GaNbO4 (gallium niobate) (P2/c) was studied in r²SCAN, where its energy above the convex hull equals 0.0 meV per atom, its cohesive energy Ec equals 6.00 eV per atom and its mass density equals 5.91 g/cc.
Mobile electrons in Y2AgF7 (R-3m) was studied in r2SCAN + spin-orbit coupling, where its peak relaxation-time-normalized power factor at 300 K equals 4.4 ×10¹⁰ W/(m K² s), its peak relaxation-time-normalized power factor at 600 K equals 10 ×10¹⁰ W/(m K² s) and its peak relaxation-time-normalized power factor at 900 K equals 16 ×10¹⁰ W/(m K² s).
Within r2SCAN+rVV10, formicaite (calcium formate) (remark: without LO-TO splitting) is found to have a highest phonon wavenumber at q = 0 (without LO–TO splitting) of 2996 cm^-1.
RbLuMo2O8 (P-3m1) was studied in r²SCAN, where its volume equals 19.4 Å³/atom.
The (11-20) surface plane of BaPdF6 (barium hexafluoropalladate) (R-3m) was studied in r²SCAN, where its E_surf equals 0.28 J/m^2.
NbAuZnAl (Pmmm) was studied in r²SCAN, where its EFG Vzz (Nb) equals 1.05 ×10²¹ V/m², its Nb quadrupolar asymmetry parameter ηQ equals 0.76, its Nb quadrupolar coupling constant CQ (absolute value) equals 8.11 MHz, its highest-frequency Nb NQR line equals 1.29 MHz, its EFG Vzz (Zn) equals 4.75 ×10²¹ V/m² and its Zn quadrupolar asymmetry parameter ηQ equals 0.19.
Within HSE, C9H14Cl2OTi (P2_1) is found to have a theoretical smallest valence-to-conduction band separation at the same k-point of 3.99 eV and a theoretical Eg^SOC of 3.93 eV.
Within HSE06 + spin-orbit coupling, Ag2GeS3 (Cc) is found to have a ratio of electrical conductivity to relaxation time at 900 K without doping of 0.00061 ×10¹⁸ per Ω m s.